Q: What does r2SCAN meta-GGA give for Sc5Ni2Si in I4/mcm, #140?
A: The imaginary dielectric function ε2 (interband only) at 0.5 eV is 79, the imaginary dielectric function ε2 (interband only) at 0.75 eV is 47, the imaginary dielectric function ε2 (interband only) at 1 eV is 37, the imaginary dielectric function ε2 (interband only) at 1.25 eV is 27, the imaginary dielectric function ε2 (interband only) at 1.5 eV is 22 and the imaginary dielectric function ε2 (interband only) at 2 eV is 16.